a trigonal Pt₅Au₄(0001) slab [P3̄m1, trigonal] (slab: large) was studied in RPBE, where its energy of adsorption of OH (GGA-RPBE) equals 1.60 eV, its energy of adsorption of OOH (GGA-RPBE) equals 4.73 eV and its ΔE_OH* − ΔE_OOH* calculated with RPBE equals -3.134 eV.